Crystal, Symmetry, System, measured, Theory, Remark, Result
Ta2VC2Si, "I4mm, No. 107", -, -, MS0, -, volume 12.9 Å³/atom
LaAg3Al2, "Cmcm, No. 63", -, -, r²SCAN, -, reflectance (450 nm) 50 %; reflectance (550 nm) 53 %; reflectance (633 nm) 56 %; reflectance (650 nm) 56 %
Ti3MoZn2, "Cmmm, No. 65", -, -, r²SCAN, -, mean interband ε2 from 800 to 2500 nm 36
PtSSe, "C2/m, No. 12", +2.4% biaxial strain in the (100) plane, -, r2SCAN+D3(BJ), without LO-TO splitting, highest zone-center phonon frequency 328 cm-1
Na3Cu2AuC6, C2/m, -, -, HSE, -, formation energy 0.26 eV/atom
BaNi2Rh, "R3m, No. 160", -, -, r²SCAN, -, "electrons per atom (filled shells, Ba 5p) 6.0; band centre from the Fermi level (filled shells, Ba 5p) -13.68 eV; electrons per atom (filled shells, Ni 3d) 8.8; band centre from the Fermi level (filled shells, Ni 3d) -1.86 eV; electrons per atom (filled shells, Rh 4d) 8.6; band centre from the Fermi level (filled shells, Rh 4d) -2.67 eV"
SrNiCu2, "R3m, No. 160", -, -, HSE, -, elastic constant C13 19.17 GPa; elastic constant C33 93.09 GPa; elastic constant C44 11.33 GPa; Poisson's ratio (Hill average) 0.313; longitudinal speed of sound in a polycrystal 3.966 km/s; transverse speed of sound in a polycrystal 2.071 km/s
NiCu, Cm, -, "Cu0.5Ni0.5 (alloy, Fm-3m): Young's modulus 200 GPa (film, homogeneous annealed foil, (111) texture, in-plane, microtensile test)", r²SCAN, -, shear modulus 69.6 GPa; Young's modulus 186 GPa; Poisson ratio 0.33; density 9.28 g/cm³; hydrostatic bulk modulus 188 GPa; universal anisotropy index 0.39
rock-salt cadmium(II) oxide, -, -, -, HSE06+SOC, -, electron density of states mass 0.17 m_e; effective density of conduction states at 300 K 1.7e+18 per cm³; hole mass 0.90 m_e; hole density of states mass 5.6 m_e; effective density of valence states at 300 K 3.3e+20 per cm³
CdTl4P4Se, R3m, +1.2% uniaxial strain along [1-100], -, GGA-PBEsol, -, "energy relative to the unstrained cell 0.725 meV/atom; uniaxial stress, positive in tension 0.769 GPa"
Ca2Li3, P-3m1, -, -, MS1, -, density of states within about 0.2 eV of the Fermi level 0.756 states/eV per atom
LaFe2GeSi, "I4mm, No. 107", -, -, r²SCAN, -, permittivity at 633 nm (ε1) 3.5; permittivity at 633 nm (ε2) 15
a-Bi0.5Pb0.5O1.25, -, -, -, r2SCAN+rVV10, a learned potential made the glass; the cells have voids, mean Born charge (Bi) 3.64 e; mean Born charge (O) -2.54 e; mean Born charge (Pb) 2.74 e
LaRhCuAl2, "P4/nmm, No. 129", -, -, r²SCAN, -, interband ε2 (3 eV) 9.3; interband ε2 (5 eV) 7.1
(60-1)-oriented TlAs surface, "C2/m, No. 12", -, -, RPBE, -, surface energy 0.03 J/m2
Rh2Cu3, "I4/mmm, No. 139", -, -, GGA-PBEsol, -, volume 12.4 Å³/atom
Sr2SiGeO6, "P4/mmm, No. 123", 1 + 1 superlattice, -, BEEF-vdW, -, mean electron effective mass 0.20 m_e
lithium hexafluorogermanate, "P321, No. 150", -, -, r²SCAN, -, isochoric specific heat at 298 K 0.887 J/(g K)
Sr2TaN3, "Cmc2_1, No. 36", N(i), -, HSE, -, transition level above valence band (+1/0) 0.00 eV; transition level below conduction band (+1/0) 3.28 eV; transition level above valence band (0/-1) 2.04 eV; transition level below conduction band (0/-1) 1.24 eV
KAmSiS4, "P2_1, No. 4", -, -, r2SCAN+rVV10, -, electron density of states mass 6.7 m_e; effective density of conduction states at 300 K 4.4e+20 per cm³; distance to the next conduction band of its spin 0.00 eV; distance to the conduction bottom of the other spin 2.63 eV; hole mass 3.9 m_e; hole density of states mass 4.5 m_e
SrEu(CN2)Br2, "Cm, No. 8", -, -, r²SCAN, -, quadrupole coupling size (Eu) 130 MHz; highest NQR line (Eu) 36.6 MHz; field gradient Vzz (C) -4.17 ×10²¹ V/m²; field gradient's asymmetry (C) 0.05
tristrontium aluminate, "P2_1/c, No. 14", -, -, r2SCAN+rVV10, -, volume 16.5 Å³/atom
Pm-3m YAg(110) on Pnma LaYO3(001), -, -, -, r2SCAN+rVV10 with HSE06 band edges, this method failed a lab check: a barrier's change between two metals on one substrate, electron barrier 1.97 eV; hole barrier 4.39 eV
Mg5In, "Cm, No. 8", -, -, r²SCAN, -, formation energy -0.05 eV/atom
(100)-oriented Eu2GeB2O8 surface, "Pbcn, No. 60", "terminated by O over B, from the bulk band edges", -, r²SCAN, -, surface electron affinity 6.37 eV
Fm-3m Pb(110) on Pm-3m KZnF3(110), -, -, -, r2SCAN+rVV10 with HSE06 band edges, this method failed a lab check: a barrier's change between two metals on one substrate, electron barrier 1.21 eV; hole barrier 5.17 eV
RhCo3N, Pm-3m, -, -, HSE, -, largest spin moment on one atom 2.098 μB
Zr2CoGe, "P2_1/m, No. 11", -, -, r²SCAN, -, bulk modulus 131 GPa
MgHg7O8, P3m1, -, -, HSE, -, formation energy -0.43 eV/atom
BaPtAl, "Pnma, No. 62", -, -, r²SCAN, -, resistivity times mean free path along worst axis 32.8 ×10⁻¹⁶ Ω m²
ZrV14W, "Cmmm, No. 65", -, -, r²SCAN, -, states at the Fermi level 1.15 per eV per atom
Mg2ZrSnO6, "R3, No. 146", conduction electrons, -, r2SCAN+SOC, -, Seebeck coefficient at 600 K (doping 1e+18 per cm³) -630 μV/K; Seebeck coefficient at 600 K (doping 1e+19 per cm³) -435 μV/K; Seebeck coefficient at 600 K (doping 1e+20 per cm³) -262 μV/K; Seebeck coefficient at 600 K (doping 1e+21 per cm³) -125 μV/K